DFT results

r²SCAN predicts that Al2 Sn2 Sr3 (Immm, no. 71) has a total e–ph coupling constant of 0.37, a relative contribution of the three lowest phonon branches to λ of 9 %, a superconducting Tc of 0.12 K, an anisotropic superconducting transition temperature of 0.14 K, a McMillan superconducting critical temperature of 0.13 K and an Allen-Dynes superconducting critical temperature of 0.13 K.
r²SCAN+U predicts that Ca2MnO3 (Immm) has a formation enthalpy of -2.83 eV/atom.